First-principles data

formula	symmetry	method	μ₀M_spin [T]
rhombohedral Co12SrB6	R-3m	r²SCAN with spin–orbit coupling	0.63